| Crystal | Symmetry | Method | Result |
|---|---|---|---|
| Al2PAs | P4/mmm | MACE-MPA-0 (machine-learned potential) | volume of the unit cell 68.94 Å³; number of formula units Z 1 |
| Zr₂PtS₆ | P3̄m1 | r2SCAN+rVV10 | unit cell volume 192.3 Å³; number of atoms in the cell 9 |
| BaSbO₂Cl | Cmcm | WC | cell volume V (20 atoms) 410.1 Å³ |
| TaSi₄C₅ | P3m1 | PET-MAD-S 1.6 (machine-learned potential) | cell volume (10 atoms) 111.0 Å³ |
| Y₂PtN₂ | I4/mmm | r²SCAN | cell volume 150.2 Å³; number of formula units Z 2 |
| Cr₂Co₅Ni | I4/mmm | PET-OMat-S (machine-learned potential) | unit cell volume (16 atoms) 172.8 Å³ |
| Mn3CuAl4 | Pmmm | SevenNet-l3i5 (machine-learned potential) | volume of the unit cell 101.7 Å³; number of formula units Z 1; volume per atom 12.71 Å³ |
| SnPbSTe | Pmn21 | rev-vdW-DF2 | unit cell volume (8 atoms) 234.8 Å³; volume per atom 29.36 Å³ |
| MgPb₄SnS₆ | P2/m | GGA-PBE | unit cell volume (Z = 1) 301.8 Å³ |
| Sr3In2P4 | Pnnm | r²SCAN | unit cell volume 487.3 Å³; number of formula units Z 2; volume per atom 27.07 Å³ |
| Li₃BiO₄ | I4̄3m | GGA-PBEsol | cell volume V 656.0 Å³; number of atoms in the cell 64 |
| Mg₂CoO₄ | Cmmm | r2SCAN+U | volume of the conventional unit cell 140.8 Å³; number of formula units Z 2 |
| Sr2Zn3Al | P-6m2 | GGA-PBEsol | unit cell volume 146.6 Å³; number of formula units Z 1; volume per atom 24.44 Å³ |
| MnFe3N4 | Pc | r²SCAN | unit cell volume (16 atoms) 149.7 Å³ |
| TiNi₂Ge | P6₃/mmc | GAM | unit cell volume 105.0 Å³; number of formula units Z 2 |
| CdAlSbTe | R3m | DFT-LDA | unit cell volume (hexagonal axes) 365.8 Å³; number of atoms in the cell 12; volume per atom 30.49 Å³ |